We ran r2SCAN+U shifted to the HSE06 gap on orthorhombic MnSnO4 (Cmmm, #65) and found that its n (E ∥ a, λ = 589 nm) is 2.41, its index of refraction along b at a wavelength of 589 nm is 2.35 and its refractive index for 589 nm light polarised parallel to the c-axis is 2.66.